Computed values

1. Cs2H2S [C2/c]: DFT (LDA) conventional cell volume (20 atoms) 481.5 Å³, volume per atom 24.08 Å³